Calculated properties

monoclinic AlB15As8P8 [C2], (001) surface plane by r²SCAN (remark: may be polar) → surface energy γ 1.9 J/m²
Rh3In [I4/mmm] by r²SCAN → density of states at the Fermi energy 0.79 per eV per atom
monoclinic ordered NiGe0.5Si0.5 [P2_1/m], 600 K by r²SCAN → median phonon MFP for thermal transport 13 nm, median vg of heat-carrying phonons 3.2 km/s, median phonon scattering time for heat-carrying modes 3.3 ps
tetragonal CuInTe2 [I-42d] by r2SCANh → formation energy per atom -0.4 eV atom⁻¹; vs observed: formation enthalpy = -107.1 kJ/mol
amorphous Al51Mg29Y20 oxynitride with 23% N by r2SCAN+rVV10 (remark: a learned potential made the glass) → density ρ 3.52 g/cm3
BaCrO4 [Pnma] by r²SCAN → conduction-band density-of-states effective mass 11 m0, NC (300 K) 9.3e+20 cm⁻³, CB1–CB2 separation 0.00 eV, mh 5.1 m0, valence-band density-of-states effective mass 9.7 m0, valence band effective density of states Nv at 300 K 7.5e+20 cm⁻³
orthorhombic BaLaSiN3 [Cmce] by DD-r2SCANH with spin-orbit coupling → bandgap difference (lowest direct − fundamental, DD-r2SCANH) 0.07 eV
tetragonal FrBe4As3 [P4/mmm] by r²SCAN → volume 19 Å³/atom
tetragonal Sr2Ca2Bi2O [I4/mmm] by r2SCAN + spin-orbit coupling (remark: The undoped crystal's own electrons and holes change the coefficient by 10 μV/K or more up to 10¹⁸ per cm³ at 900 K, and the second set's often at heavier doping and lower temperature too. Those values hang on the gap, and on giving electrons and holes the same relaxation time. r2SCAN usually makes a gap too narrow. HSE06 gives these bands a gap of 0.75 eV) → Seebeck coefficient Sa of the undoped material at 300 K -74 μV K⁻¹, Seebeck coefficient Sa of the undoped material at 600 K -45 μV K⁻¹, Seebeck coefficient Sa of the undoped material at 900 K -33 μV K⁻¹, intrinsic Seebeck coefficient along the c axis at 300 K -358 μV K⁻¹, intrinsic Seebeck coefficient along the c axis at 600 K -58 μV K⁻¹, intrinsic Seebeck coefficient along the c axis at 900 K 28 μV K⁻¹
NaAuTe [P63/mmc] by r2SCAN+rVV10 → rigidity modulus 13.4 GPa, E-modulus 36.0 GPa, Poisson's ratio 0.35, density ρ 7.48 g/cm3, incompressibility K 27.9 GPa, universal anisotropy index A^U 3.0
monoclinic Pd8CuAl2 [C2/m] by r²SCAN → Re(ε) at 633 nm -8.4, ε″(633 nm) 18
tetragonal Ba2Ir3CuSn4 [P-4m2], 119Sn Mössbauer resonance by r²SCAN → average isomer shift relative to CaSnO3 or SnO2 1.75 mm/s
orthorhombic C10H8Cl2MnN2 [Pban] by r2SCAN+rVV10 → total magnetic moment per atom 0.0 μ_B/atom
monoclinic NbPt2Se6 [C2/m] by rev-vdW-DF2 → electronic density of states near the Fermi level (within about 0.2 eV) 0.612 states/eV per atom
monoclinic Rb6Cu2O5 [Cm] by r²SCAN → volume 22 Å³/atom
hexagonal Au2Ga2Sb [P6_3/mmc], neutral Sb_Au, 30-atom supercell by GGA-PBEsol → electronic density of states near the Fermi level (within about 0.4 eV) 0.345 states/eV per atom